Calculated properties

Task: estimate the PBEsol result for AlGaNbTi (space group Pmmm, No. 47).
Answer: density of states within about 0.2 eV of the Fermi level 0.556 states/eV per atom, mean Fermi velocity 4.822 10⁵ m/s, shear modulus (Hill average) 65.31 GPa, Young's modulus (Hill average) 170.1 GPa, Poisson's ratio (Hill average) 0.302 and longitudinal speed of sound in a polycrystal 6.058 km/s

Task: estimate the OFR2 result for Zr2S2SeTe (space group P3m1, No. 156) (biaxially strained by +1% in the (0001) plane).
Answer: density of states within about 0.2 eV of the Fermi level 0.244 states/eV per atom

Task: estimate the HISS result for the (110) surface of Ta3Ag2 (space group I4/mmm) (7.1 Å film).
Answer: density of states within about 0.2 eV of the Fermi level 0.483 states/eV per atom

Task: estimate the r2SCAN result for Mn3BaO4 (space group Cmmm, No. 65) (with the lattice vectors of BaCu3O4).
Answer: density of states within about 0.2 eV of the Fermi level 0.355 states/eV per atom, spin polarisation near the Fermi level -28.88 % and largest spin moment on one atom 3.811 μB